DFT results

BaPdRuO6 [P312, trigonal] by r²SCAN → mean spins with what they induce (Ru) 1.99 μB
AsTe [Fm-3m], +1.2% shear strain between [001] and [110] by GGA-PBEsol (remark: doubtful: the k-mesh, or the interpolation on it, may be too coarse) → energy relative to the unstrained cell 0.007 meV/atom, shear stress 0.049 GPa